r²SCAN+D4, harmonic run on (SOCl2)2(Cl2) (P-1) finished: r2SCAN first phonon gap ω_top/ω_bottom (no gap = 1) = 1.4, E_ZPE (r2SCAN) = 46.7 meV per atom, r2SCAN phonon entropy Sph(298 K) = 383 J/(mol K), lattice specific heat at 298 K in the harmonic approximation (r2SCAN) = 212 J/(mol K)
DFT (PBEsol) run on defect chalcopyrite CdGa2S4, at 6 GPa finished: min. optical phonon freq. at Γ (imag. as negative) = 82.43 cm^-1, average linear CTE at 300 K = 5.330 ppm/K, average Grüneisen parameter at 300 K = 0.585, CP(T = 300 K) = 154.84 J/(mol K), absolute entropy at 298.15 K = 203.35 J/(mol K) [lab value: CdGa2S4 (I-4) at ambient pressure: heat capacity = 162 J/(mol K) (300 K), standard entropy = 226.1 J/(mol K) (298 K, heat capacity integration)]
PBEsol, quasi-harmonic to first order, at constant pressure, with the electrons' part, if any run on BaB2C5 (No. 5) finished: isobaric heat capacity Cp at 300 K (PBEsol) = 94.4 J/(mol K)
a learned potential, harmonic, on a structure that the potential relaxed and DFT didn't run on titanium nickel antimonide Ti3Ni3Sb4 (No. 220), element: Sb finished: first phononic band gap edge ratio from a machine-learned interatomic potential (upper/lower, 1 when there is no gap) = 1.16, zero-point vibrational energy (ZPVE) from a machine-learning interatomic potential = 31.4 meV per atom, vibrational entropy at 298 K from a machine-learning potential = 332 J/(mol K), average vibrational frequency of Sb from a machine-learning potential = 140 cm^-1, rms displacement of Sb along one axis at 298 K from a machine-learned potential = 0.078 Å
r²SCAN+rVV10, harmonic run on CsCuO (Cmcm) finished: r2SCAN phonon entropy Sph(298 K) = 113.4 J/(mol K), minimum r2SCAN phonon frequency at cell-doubling zone-boundary points (negative if imaginary) = 23 cm^-1, highest q = 0 phonon frequency from the analytic part of the r2SCAN dynamical matrix = 633 cm^-1, mean vibrational frequency from the r²SCAN functional = 211 cm^-1, E_ZPE (r2SCAN) = 39.3 meV per atom, r2SCAN first phonon gap ω_top/ω_bottom (no gap = 1) = 1.18
PET-OMAD-S (machine-learned potential) run on scandium bismuth antimonide Sc2BiSb (No. 123) finished: average linear CTE at 300 K = 12.87 ppm/K, average Grüneisen parameter at 300 K = 1.643, CP(T = 300 K) = 97.24 J/(mol K), absolute entropy at 298.15 K = 151.48 J/(mol K)
DFT (PBEsol) run on rock-salt ScS (No. 225) finished: average linear CTE at 300 K = 12.44 ppm/K, average Grüneisen parameter at 300 K = 1.879, CP(T = 300 K) = 46.32 J/(mol K), absolute entropy at 298.15 K = 52.80 J/(mol K)
a learned potential, harmonic, at constant volume, on a structure that the potential relaxed and DFT didn't run on strontium calcium bromide SrCa2Br6 (No. 60) finished: harmonic vibrational heat capacity at T = 298 K using a machine-learning force field (MLFF) = 217.8 J/(mol K)
PET-OMAD-S (machine-learned potential) run on calcium rhodium phosphide CaRh2P2 (No. 139) finished: min. optical phonon freq. at Γ (imag. as negative) = 110.3 cm^-1, average linear CTE at 300 K = 11.40 ppm/K, average Grüneisen parameter at 300 K = 1.954, CP(T = 300 K) = 114.95 J/(mol K), absolute entropy at 298.15 K = 135.90 J/(mol K)
DFT (PBEsol) run on L12 TaIr3 (No. 221) finished: min. optical phonon freq. at Γ (imag. as negative) = 130.2 cm^-1, average linear CTE at 300 K = 5.782 ppm/K, average Grüneisen parameter at 300 K = 2.265, CP(T = 300 K) = 97.60 J/(mol K), absolute entropy at 298.15 K = 137.64 J/(mol K)
DFT (PBEsol) run on lead cadmium selenide PbCdSe2 (No. 166) finished: min. optical phonon freq. at Γ (imag. as negative) = 62.41 cm^-1, average linear CTE at 300 K = 18.30 ppm/K, average Grüneisen parameter at 300 K = 2.131, CP(T = 300 K) = 101.36 J/(mol K), absolute entropy at 298.15 K = 190.40 J/(mol K)
DFT (PBEsol) run on rock-salt KI finished: average linear CTE at 300 K = 40.87 ppm/K, average Grüneisen parameter at 300 K = 1.575, CP(T = 300 K) = 52.12 J/(mol K), absolute entropy at 298.15 K = 106.80 J/(mol K) [lab value: linear thermal expansion coefficient = 39.4 10⁻⁶/K (NaCl structure, 300 K, X-ray), Grüneisen parameter = 1.47 (NaCl structure, high-temperature limit), heat capacity = 52.9 J/(mol K) (298 K), standard entropy = 106.3 J/(mol K) (298.15 K)]
PET-OMAD-S (machine-learned potential) run on zinc-blende AlP (F-43m) finished: average linear CTE at 300 K = 2.861 ppm/K, average Grüneisen parameter at 300 K = 0.423, CP(T = 300 K) = 41.48 J/(mol K), absolute entropy at 298.15 K = 43.00 J/(mol K) [lab value: linear thermal expansion coefficient = 4.5 10⁻⁶/K (300 K), heat capacity = 42 J/(mol K) (zincblende, 298.15 K), standard entropy = 47.3 J/(mol K) (zincblende, 298.15 K)]
r²SCAN+rVV10, harmonic run on Be11SiB2C4 (No. 115) finished: r2SCAN first phonon gap ω_top/ω_bottom (no gap = 1) = 1, E_ZPE (r2SCAN) = 109.1 meV per atom, r2SCAN phonon entropy Sph(298 K) = 131 J/(mol K)
PBEsol, harmonic run on barium calcium arsenide BaCa2As2 (No. 164) finished: PBEsol first phonon gap edge ratio (upper/lower, 1 if gapless) = 1, PBEsol zero-point energy = 24.5 meV per atom, harmonic lattice entropy at 298 K from PBEsol phonons = 197.0 J/(mol K), harmonic Cv(298 K) from PBEsol = 120.0 J/(mol K)
PBEsol, harmonic run on intermetallic LiMgSn4 (No. 123) finished: PBEsol first phonon gap edge ratio (upper/lower, 1 if gapless) = 1.13, PBEsol zero-point energy = 20.7 meV per atom, harmonic lattice entropy at 298 K from PBEsol phonons = 277.8 J/(mol K), harmonic Cv(298 K) from PBEsol = 144.6 J/(mol K)